DFT results

Q: What does r2SCAN meta-GGA give for LiSrGe2 (space group Pnma)?
A: The energy above the ground-state hull is 0.0 meV per atom, the E_coh is 3.39 eV per atom, the DOS at the Fermi level is 0.25 per eV per atom, the Sommerfeld parameter γ from the bare DOS at EF is 2.36 mJ/(mol K²) and the volumetric mass density is 4.30 g/cm^3.

Q: What does r2SCAN meta-GGA give for Ca3LaIn4 (space group R-3m)?
A: The energy above the ground-state hull is 7 meV per atom, the E_coh is 3.07 eV per atom, the DOS at the Fermi level is 0.54 per eV per atom, the Sommerfeld parameter γ from the bare DOS at EF is 10.08 mJ/(mol K²) and the volumetric mass density is 5.13 g/cm^3.

Task: estimate the r2SCAN meta-GGA result for orthorhombic La2RuP (space group Amm2).
Answer: energy above the ground-state hull 118 meV per atom, E_coh 5.30 eV per atom, DOS at the Fermi level 0.72 per eV per atom, Sommerfeld parameter γ from the bare DOS at EF 6.84 mJ/(mol K²) and volumetric mass density 7.08 g/cm^3

Task: estimate the r2SCAN meta-GGA result for orthorhombic CuSeF (space group Pmn21).
Answer: energy above the ground-state hull 145 meV per atom, E_coh 3.27 eV per atom, DOS at the Fermi level 0.30 per eV per atom, Sommerfeld parameter γ from the bare DOS at EF 2.10 mJ/(mol K²) and volumetric mass density 5.91 g/cm^3

Q: What does r²SCAN+rVV10 give for orthorhombic Ba2MgAlTe5 (space group Cmc21)?
A: The energy above the ground-state hull is 96 meV per atom, the E_coh is 3.76 eV per atom, the DOS at the Fermi level is 0.50 per eV per atom, the Sommerfeld parameter γ from the bare DOS at EF is 10.62 mJ/(mol K²), the volumetric mass density is 5.21 g/cm^3 and the spin-orbit-corrected formation energy per atom is -1.262 eV per atom.

Q: What does r2SCAN meta-GGA give for orthorhombic ScTi (space group Pbcm)?
A: The energy above the ground-state hull is 46 meV per atom, the E_coh is 4.31 eV per atom, the DOS at the Fermi level is 0.27 per eV per atom, the Sommerfeld parameter γ from the bare DOS at EF is 1.28 mJ/(mol K²) and the volumetric mass density is 3.59 g/cm^3.

Task: estimate the r2SCAN meta-GGA result for tetragonal Hf4Se (space group I-42d).
Answer: energy above the ground-state hull 87 meV per atom, E_coh 6.07 eV per atom, DOS at the Fermi level 0.28 per eV per atom, Sommerfeld parameter γ from the bare DOS at EF 3.25 mJ/(mol K²), volumetric mass density 12.44 g/cm^3 and spin-orbit-corrected formation energy per atom -0.470 eV per atom

Q: What does r2SCAN meta-GGA give for hexagonal HfTiSn (space group P-62m)?
A: The energy above the ground-state hull is 43 meV per atom, the E_coh is 5.16 eV per atom, the DOS at the Fermi level is 0.52 per eV per atom, the Sommerfeld parameter γ from the bare DOS at EF is 3.69 mJ/(mol K²), the volumetric mass density is 9.36 g/cm^3 and the spin-orbit-corrected formation energy per atom is -0.390 eV per atom.

Task: estimate the r2SCAN meta-GGA result for orthorhombic Er5Pt4 (space group Pnma) (remark: 4f levels left out).
Answer: energy above the ground-state hull 3 meV per atom, DOS at the Fermi level 0.62 per eV per atom, Sommerfeld parameter γ from the bare DOS at EF 13.23 mJ/(mol K²), volumetric mass density 13.5 g/cm^3 and spin-orbit-corrected formation energy per atom -1.303 eV per atom

Q: What does r2SCAN meta-GGA give for orthorhombic Ni5Ir2Ga (space group Fmmm)?
A: The energy above the ground-state hull is 63 meV per atom, the E_coh is 5.13 eV per atom, the DOS at the Fermi level is 1.03 per eV per atom, the Sommerfeld parameter γ from the bare DOS at EF is 19.52 mJ/(mol K²), the volumetric mass density is 12.94 g/cm^3 and the spin-orbit-corrected formation energy per atom is -0.095 eV per atom.

Task: estimate the r2SCAN meta-GGA result for B2 NiBe.
Answer: energy above the ground-state hull 0.0 meV per atom, E_coh 4.69 eV per atom, DOS at the Fermi level 0.53 per eV per atom, Sommerfeld parameter γ from the bare DOS at EF 2.52 mJ/(mol K²) and volumetric mass density 6.48 g/cm^3
Measurements on it find a density of 6.252 g/cm³ (X-ray density).

Task: estimate the r2SCAN meta-GGA result for orthorhombic SrAgSi2 (space group Cmcm).
Answer: energy above the ground-state hull 45 meV per atom, E_coh 3.85 eV per atom, DOS at the Fermi level 0.24 per eV per atom, Sommerfeld parameter γ from the bare DOS at EF 2.28 mJ/(mol K²) and volumetric mass density 4.93 g/cm^3

Task: estimate the r2SCAN meta-GGA result for AcPdPt2Ga2 (space group P-3m1).
Answer: energy above the ground-state hull 0.0 meV per atom, E_coh 5.10 eV per atom, DOS at the Fermi level 0.35 per eV per atom, Sommerfeld parameter γ from the bare DOS at EF 4.98 mJ/(mol K²), volumetric mass density 12.2 g/cm^3 and spin-orbit-corrected formation energy per atom -0.974 eV per atom

Task: estimate the r2SCAN meta-GGA result for tetragonal Zr2TiGa2 (space group P4/mbm).
Answer: energy above the ground-state hull 4 meV per atom, E_coh 4.96 eV per atom, DOS at the Fermi level 0.65 per eV per atom, Sommerfeld parameter γ from the bare DOS at EF 7.60 mJ/(mol K²) and volumetric mass density 6.46 g/cm^3

Task: estimate the r2SCAN meta-GGA result for tetragonal Rh8In (space group I4/mmm).
Answer: energy above the ground-state hull 67 meV per atom, E_coh 5.15 eV per atom, DOS at the Fermi level 1.38 per eV per atom, Sommerfeld parameter γ from the bare DOS at EF 29.34 mJ/(mol K²) and volumetric mass density 12.01 g/cm^3

Q: What does r2SCAN meta-GGA give for LaPdGe2Si (space group I4mm)?
A: The energy above the ground-state hull is 23 meV per atom, the E_coh is 4.80 eV per atom, the DOS at the Fermi level is 0.24 per eV per atom, the Sommerfeld parameter γ from the bare DOS at EF is 2.80 mJ/(mol K²) and the volumetric mass density is 7.10 g/cm^3.

Q: What does r2SCAN meta-GGA give for rhombohedral Pd3Ga2 (space group R-3m)?
A: The energy above the ground-state hull is 37 meV per atom, the E_coh is 4.21 eV per atom, the DOS at the Fermi level is 0.18 per eV per atom, the Sommerfeld parameter γ from the bare DOS at EF is 2.15 mJ/(mol K²) and the volumetric mass density is 10.39 g/cm^3.

Q: What does r²SCAN+rVV10 give for tetragonal CaIn2Sb (space group I-4m2)?
A: The energy above the ground-state hull is 139 meV per atom, the E_coh is 3.03 eV per atom, the DOS at the Fermi level is 0.37 per eV per atom, the Sommerfeld parameter γ from the bare DOS at EF is 3.48 mJ/(mol K²), the volumetric mass density is 6.17 g/cm^3 and the spin-orbit-corrected formation energy per atom is -0.455 eV per atom.

Q: What does r²SCAN+rVV10 give for orthorhombic SrSn3Se4 (space group Cmmm)?
A: The energy above the ground-state hull is 63 meV per atom, the E_coh is 3.79 eV per atom, the DOS at the Fermi level is 0.002 per eV per atom, the Sommerfeld parameter γ from the bare DOS at EF is 0.040 mJ/(mol K²), the volumetric mass density is 5.63 g/cm^3 and the spin-orbit-corrected formation energy per atom is -0.884 eV per atom.

Task: estimate the r²SCAN+rVV10 result for Sr2Au (space group C2/m).
Answer: energy above the ground-state hull 19 meV per atom, E_coh 3.11 eV per atom, DOS at the Fermi level 0.77 per eV per atom, Sommerfeld parameter γ from the bare DOS at EF 5.46 mJ/(mol K²), volumetric mass density 5.50 g/cm^3 and spin-orbit-corrected formation energy per atom -0.542 eV per atom

Q: What does r2SCAN meta-GGA give for monoclinic Sr2Ag3Au2 (space group C2/m)?
A: The energy above the ground-state hull is 37 meV per atom, the E_coh is 3.18 eV per atom, the DOS at the Fermi level is 0.31 per eV per atom, the Sommerfeld parameter γ from the bare DOS at EF is 5.18 mJ/(mol K²), the volumetric mass density is 8.90 g/cm^3 and the spin-orbit-corrected formation energy per atom is -0.453 eV per atom.

Task: estimate the r2SCAN meta-GGA result for monoclinic TaPd2Au6 (space group C2/m).
Answer: energy above the ground-state hull 53 meV per atom, E_coh 4.21 eV per atom, DOS at the Fermi level 0.58 per eV per atom, Sommerfeld parameter γ from the bare DOS at EF 12.33 mJ/(mol K²), volumetric mass density 17.25 g/cm^3 and spin-orbit-corrected formation energy per atom -0.144 eV per atom

Task: estimate the r2SCAN meta-GGA result for LaMgAl4 (space group P6/mmm).
Answer: energy above the ground-state hull 2 meV per atom, E_coh 3.66 eV per atom, DOS at the Fermi level 0.39 per eV per atom, Sommerfeld parameter γ from the bare DOS at EF 5.46 mJ/(mol K²) and volumetric mass density 3.52 g/cm^3

Q: What does r2SCAN meta-GGA give for cubic CdO (space group Pm-3m)?
A: The energy above the ground-state hull is 424 meV per atom, the E_coh is 2.79 eV per atom, the DOS at the Fermi level is 0.06 per eV per atom, the Sommerfeld parameter γ from the bare DOS at EF is 0.28 mJ/(mol K²) and the volumetric mass density is 8.85 g/cm^3.
In experiments on CdO (Fm-3m), the cohesive energy is 147.5 kcal/mol and the density is 8 g/cm³.